Simulation summary

Task: estimate the PET-OMAD-S (machine-learned potential) result for PbTe₂Zn (space group P-4m2, no. 115).
Answer: cell volume (4 atoms) 144.4 Å³